[HSE06 hybrid DFT] RbKSn2O3 [R-3m]: unit-cell volume (hexagonal axes) = 474.4 Å³, number of formula units Z = 3
[r²SCAN+D4] wurtzite InAs [P63mc]: cell volume V (4 atoms) = 112.8 Å³, volume per atom = 28.20 Å³
[r²SCAN+rVV10] MnTcCl6 [R3]: cell volume V (hexagonal axes, 24 atoms) = 569.5 Å³, volume per atom = 23.73 Å³
[r²SCAN+rVV10] dirubidium trisulfide [Cmc21]: volume of the conventional unit cell = 589.2 Å³, number of atoms in the cell = 20, volume per atom = 29.46 Å³
[r2SCAN meta-GGA] AcZn2 [Imma]: conventional cell volume (Z = 4) = 291.7 Å³
[r²SCAN+U] Zn3Co3(AsO4)4 [P21/c]: unit-cell volume = 640.6 Å³, number of atoms in the cell = 52, volume per atom = 12.32 Å³
[r2SCAN meta-GGA] Pt2PdAl [Fmmm]: unit cell volume (32 atoms) = 469.1 Å³
[DFT (PBEsol)] Au2AsPSe8 [C2]: unit cell volume (Z = 2) = 622.0 Å³
[r2SCAN meta-GGA] Sr6Ca2N4Se [R3m]: conventional cell volume (hexagonal axes, 39 atoms) = 1043 Å³, volume per atom = 26.75 Å³
[DFT-LDA] lead(II) telluride [P63/mmc]: cell volume (4 atoms) = 130.7 Å³
[HSE06 hybrid DFT] La6C2SnSb [Fm-3m]: unit cell volume = 1122 Å³, number of atoms in the cell = 40
[DFT-LDA] AgCu4NiSn2 [Pm]: volume of the conventional unit cell (8 atoms) = 112.1 Å³
[optB88-vdW] Ni5Cu [P4/mmm]: cell volume (6 atoms) = 65.87 Å³
[r2SCAN meta-GGA] RbLaHf2O6 [P4/nbm]: unit cell volume (20 atoms) = 278.8 Å³
[r2SCAN meta-GGA] Y4SiS3 [I4/mmm]: volume of the conventional unit cell = 354.7 Å³, number of formula units Z = 2, volume per atom = 22.17 Å³
[HSEsol+SOC] AgIn3 [P4/mmm]: volume of the conventional unit cell = 89.31 Å³, number of atoms in the cell = 4
[DFT (PBEsol)] Cs2KTeH [P4/mmm]: volume of the unit cell = 180.7 Å³, number of atoms in the cell = 5
[r²SCANh] ordered Hg0.5Zn0.5S [I-42d]: cell volume (16 atoms) = 358.9 Å³, volume per atom = 22.43 Å³
[r²SCAN+rVV10] CdAl2I8 [C2/m]: cell volume (22 atoms) = 879.6 Å³, volume per atom = 39.98 Å³
[HSE06 hybrid DFT] CsPbBr3 [P4/mbm]: unit cell volume (Z = 2) = 412.8 Å³
[PBE+D3(BJ)] vanadium(IV) selenide [P-3m1] (remark: not the ground state): unit cell volume = 56.41 Å³, number of atoms in the cell = 3
[DFT (PBE)] hexagonal gadolinium(III) oxide: cell volume (Z = 1) = 72.30 Å³, volume per atom = 14.46 Å³
[BEEF-vdW] ZrSnS2Te2 [P-3m1]: cell volume V = 181.9 Å³, number of atoms in the cell = 6
[vdW-DF-cx] full-Heusler LuPd2Sn: unit cell volume (16 atoms) = 294.6 Å³